DFT results

Na₃Ba₂B₆O₁₂F (P6₃/m, No. 176) | r²SCAN | B/G: 2.97 | longitudinal elastic wave velocity (vl): 4.86 km s⁻¹ | shear-wave speed cs: 2.34 km s⁻¹ | mean acoustic wave velocity: 2.63 km s⁻¹ | T_Debye: 339 K | minimum lattice thermal conductivity: 0.99 W/mK
CH3NdO7S (P43) | r2SCAN+rVV10 | B/G: 1.71 | longitudinal elastic wave velocity (vl): 4.72 km s⁻¹ | shear-wave speed cs: 2.70 km s⁻¹ | mean acoustic wave velocity: 3.00 km s⁻¹ | T_Debye: 408 K | minimum lattice thermal conductivity: 1.2 W/mK
Pt₆AuAl (P4/mmm, No. 123) | r²SCAN (remark: metallic, and in good metals electrons carry most of the heat) | B/G: 4.27 | longitudinal elastic wave velocity (vl): 4.09 km s⁻¹ | shear-wave speed cs: 1.73 km s⁻¹ | mean acoustic wave velocity: 1.95 km s⁻¹ | T_Debye: 234 K | minimum lattice thermal conductivity: 0.68 W/mK
AgMg₃(CO₃)₄ (C2, No. 5) | r²SCAN | B/G: 1.96 | longitudinal elastic wave velocity (vl): 7.11 km s⁻¹ | shear-wave speed cs: 3.92 km s⁻¹ | mean acoustic wave velocity: 4.37 km s⁻¹ | T_Debye: 601 K | minimum lattice thermal conductivity: 1.8 W/mK
Mn₂ScTaO₆ (P2₁/c, No. 14) | r2SCAN+U | B/G: 2.04 | longitudinal elastic wave velocity (vl): 6.86 km s⁻¹ | shear-wave speed cs: 3.73 km s⁻¹ | mean acoustic wave velocity: 4.16 km s⁻¹ | T_Debye: 553 K | minimum lattice thermal conductivity: 1.6 W/mK
C₅H₆N₂OS (P2₁/c, No. 14) | r2SCAN+rVV10 | B/G: 2.42 | longitudinal elastic wave velocity (vl): 4.08 km s⁻¹ | shear-wave speed cs: 2.11 km s⁻¹ | mean acoustic wave velocity: 2.36 km s⁻¹ | T_Debye: 327 K | minimum lattice thermal conductivity: 1.0 W/mK
YHfIrO6 (P-31c) | r²SCAN | B/G: 2.41 | longitudinal elastic wave velocity (vl): 5.62 km s⁻¹ | shear-wave speed cs: 2.91 km s⁻¹ | mean acoustic wave velocity: 3.26 km s⁻¹ | T_Debye: 413 K | minimum lattice thermal conductivity: 1.2 W/mK
CsVOF₃ (Pbam, No. 55) | r2SCAN+U | B/G: 1.87 | longitudinal elastic wave velocity (vl): 3.72 km s⁻¹ | shear-wave speed cs: 2.08 km s⁻¹ | mean acoustic wave velocity: 2.32 km s⁻¹ | T_Debye: 267 K | minimum lattice thermal conductivity: 0.66 W/mK
Zr2TeSe2 (Immm) | r2SCAN+rVV10 (remark: metallic, and in good metals electrons carry most of the heat) | B/G: 1.57 | longitudinal elastic wave velocity (vl): 4.42 km s⁻¹ | shear-wave speed cs: 2.60 km s⁻¹ | mean acoustic wave velocity: 2.88 km s⁻¹ | T_Debye: 294 K | minimum lattice thermal conductivity: 0.63 W/mK
Ba₂(C₃O₃N₃)(OCN) (P1̄, No. 2) | r²SCAN | B/G: 2.36 | longitudinal elastic wave velocity (vl): 4.40 km s⁻¹ | shear-wave speed cs: 2.29 km s⁻¹ | mean acoustic wave velocity: 2.56 km s⁻¹ | T_Debye: 318 K | minimum lattice thermal conductivity: 0.87 W/mK
Ba₂ZnBiAs (P2₁/m, No. 11) | r2SCAN+rVV10 | B/G: 1.86 | longitudinal elastic wave velocity (vl): 2.98 km s⁻¹ | shear-wave speed cs: 1.67 km s⁻¹ | mean acoustic wave velocity: 1.86 km s⁻¹ | T_Debye: 168 K | minimum lattice thermal conductivity: 0.33 W/mK
C6H6Au2N4Sn (C2/c) | r2SCAN+rVV10 | B/G: 2.45 | longitudinal elastic wave velocity (vl): 2.74 km s⁻¹ | shear-wave speed cs: 1.41 km s⁻¹ | mean acoustic wave velocity: 1.58 km s⁻¹ | T_Debye: 190 K | minimum lattice thermal conductivity: 0.50 W/mK
LaPd₃Al₂ (P6/mmm, No. 191) | r²SCAN (remark: metallic, and in good metals electrons carry most of the heat) | B/G: 2.22 | longitudinal elastic wave velocity (vl): 5.05 km s⁻¹ | shear-wave speed cs: 2.68 km s⁻¹ | mean acoustic wave velocity: 2.99 km s⁻¹ | T_Debye: 338 K | minimum lattice thermal conductivity: 0.83 W/mK
Sr₂LaNbO₆ (C2/m, No. 12) | r²SCAN | B/G: 2.82 | longitudinal elastic wave velocity (vl): 5.95 km s⁻¹ | shear-wave speed cs: 2.92 km s⁻¹ | mean acoustic wave velocity: 3.28 km s⁻¹ | T_Debye: 394 K | minimum lattice thermal conductivity: 1.1 W/mK
InAl₂Sb₃ (Cc, No. 9) | r2SCAN+rVV10 | B/G: 1.87 | longitudinal elastic wave velocity (vl): 4.38 km s⁻¹ | shear-wave speed cs: 2.45 km s⁻¹ | mean acoustic wave velocity: 2.72 km s⁻¹ | T_Debye: 259 K | minimum lattice thermal conductivity: 0.52 W/mK
MgZn2-type EuMg₂ | r²SCAN (remark: metallic, and in good metals electrons carry most of the heat) | B/G: 1.41 | longitudinal elastic wave velocity (vl): 3.84 km s⁻¹ | shear-wave speed cs: 2.32 km s⁻¹ | mean acoustic wave velocity: 2.57 km s⁻¹ | T_Debye: 248 K | minimum lattice thermal conductivity: 0.50 W/mK
LaMnCrO₆ (P3̄1c, No. 163) | r2SCAN+U | B/G: 2.84 | longitudinal elastic wave velocity (vl): 6.62 km s⁻¹ | shear-wave speed cs: 3.24 km s⁻¹ | mean acoustic wave velocity: 3.64 km s⁻¹ | T_Debye: 471 K | minimum lattice thermal conductivity: 1.4 W/mK
Y₅GeSe₄ (Immm, No. 71) | r²SCAN (remark: metallic, and in good metals electrons carry most of the heat) | B/G: 1.69 | longitudinal elastic wave velocity (vl): 4.99 km s⁻¹ | shear-wave speed cs: 2.87 km s⁻¹ | mean acoustic wave velocity: 3.19 km s⁻¹ | T_Debye: 328 K | minimum lattice thermal conductivity: 0.71 W/mK
Ba2ZnSi2 (C2/m) | r²SCAN (remark: metallic, and in good metals electrons carry most of the heat) | B/G: 1.46 | longitudinal elastic wave velocity (vl): 3.87 km s⁻¹ | shear-wave speed cs: 2.32 km s⁻¹ | mean acoustic wave velocity: 2.57 km s⁻¹ | T_Debye: 250 K | minimum lattice thermal conductivity: 0.51 W/mK
C₂H₄LiNaO₅ (P1̄, No. 2) | r2SCAN+rVV10 | B/G: 2.79 | longitudinal elastic wave velocity (vl): 4.66 km s⁻¹ | shear-wave speed cs: 2.30 km s⁻¹ | mean acoustic wave velocity: 2.58 km s⁻¹ | T_Debye: 356 K | minimum lattice thermal conductivity: 1.1 W/mK
Zr3GeB (Cmcm) | r²SCAN (remark: metallic, and in good metals electrons carry most of the heat) | B/G: 1.84 | longitudinal elastic wave velocity (vl): 5.92 km s⁻¹ | shear-wave speed cs: 3.32 km s⁻¹ | mean acoustic wave velocity: 3.70 km s⁻¹ | T_Debye: 418 K | minimum lattice thermal conductivity: 1.0 W/mK
InGa₂Bi₂ (P4/mbm, No. 127) | r2SCAN+rVV10 (remark: metallic, and in good metals electrons carry most of the heat) | B/G: 3.48 | longitudinal elastic wave velocity (vl): 2.71 km s⁻¹ | shear-wave speed cs: 1.23 km s⁻¹ | mean acoustic wave velocity: 1.39 km s⁻¹ | T_Debye: 141 K | minimum lattice thermal conductivity: 0.33 W/mK
TbRhSi₃ (I4mm, No. 107) | r²SCAN (remark: metallic, and in good metals electrons carry most of the heat) | B/G: 2.16 | longitudinal elastic wave velocity (vl): 5.58 km s⁻¹ | shear-wave speed cs: 2.99 km s⁻¹ | mean acoustic wave velocity: 3.34 km s⁻¹ | T_Debye: 387 K | minimum lattice thermal conductivity: 0.98 W/mK
LaMg₂Zn (F4̄3m, No. 216) | r²SCAN (remark: metallic, and in good metals electrons carry most of the heat) | B/G: 1.60 | longitudinal elastic wave velocity (vl): 4.39 km s⁻¹ | shear-wave speed cs: 2.56 km s⁻¹ | mean acoustic wave velocity: 2.84 km s⁻¹ | T_Debye: 294 K | minimum lattice thermal conductivity: 0.64 W/mK